Calculated properties

crystal	space group	system	functional	result	experiment
YIrSi	Pnma	-	DFT (PBE)	density 9.47 g/cm³; energy above competing phases -45 meV/atom; cohesive energy 6.43 eV/atom; states at Fermi level 0.38 per eV per atom	-
Fe2UO6	P42/mnm	-	r2SCAN meta-GGA	density 7.07 g/cm³; energy above competing phases 26 meV/atom; cohesive energy 5.89 eV/atom	-
KCo3Se3	Immm	-	r2SCAN meta-GGA	density 4.86 g/cm³; cohesive energy 3.72 eV/atom; states at Fermi level 0.43 per eV per atom	-
IrO2Cl	Cmcm	-	r2SCAN meta-GGA	density 6.30 g/cm³; energy above competing phases 145 meV/atom; cohesive energy 4.12 eV/atom; states at Fermi level 0.63 per eV per atom	-
NaCaIr2As2	P21	no spin	r2SCAN meta-GGA	density 7.86 g/cm³; cohesive energy 4.43 eV/atom; states at Fermi level 0.34 per eV per atom	-
BeSiBN3	Cc	-	r2SCAN meta-GGA	density 3.33 g/cm³; energy above competing phases 119 meV/atom; cohesive energy 6.11 eV/atom	-
MgAlO(PO4)	C2/c	-	r2SCAN meta-GGA	density 3.32 g/cm³; energy above competing phases 35 meV/atom; cohesive energy 5.78 eV/atom	MgAlO(PO4) (α, monoclinic): density 2.708 g/cm³ (298 K, calculated from X-ray cell)
LiCaMg3Ge3	Pmm2	-	r2SCAN meta-GGA	density 3.29 g/cm³; energy above competing phases 25 meV/atom; cohesive energy 3.00 eV/atom; states at Fermi level 0.21 per eV per atom	-
NaOsTeO6	P2/c	-	r²SCAN+rVV10	density 6.27 g/cm³; cohesive energy 4.55 eV/atom	-
U3As2P	P-3m1	-	r2SCAN meta-GGA	density 10.06 g/cm³; energy above competing phases 5 meV/atom; cohesive energy 5.50 eV/atom; states at Fermi level 0.43 per eV per atom	-
Lu2SnTe4	Fd-3m	-	r²SCAN+rVV10	density 6.41 g/cm³; energy above competing phases 106 meV/atom; cohesive energy 4.32 eV/atom	-
NaMg2Pd2Pt	Cmmm	-	r2SCAN meta-GGA	density 7.03 g/cm³; energy above competing phases 169 meV/atom; cohesive energy 3.50 eV/atom; states at Fermi level 0.34 per eV per atom	-
Li4UO5	I4/m	-	r²SCAN+U	density 5.77 g/cm³; energy above competing phases -19 meV/atom	-
KFeAs	P4/nmm	-	DFT (PBE)	density 3.36 g/cm³; energy above competing phases 25 meV/atom; cohesive energy 3.20 eV/atom; states at Fermi level 0.72 per eV per atom	-
TiFeGe	F-43m	-	r2SCAN meta-GGA	density 6.12 g/cm³; cohesive energy 4.62 eV/atom; states at Fermi level 0.51 per eV per atom	-
AgInP2Se6	P-31c	-	r2SCAN meta-GGA	density 4.88 g/cm³; energy above competing phases -21 meV/atom; cohesive energy 3.04 eV/atom	-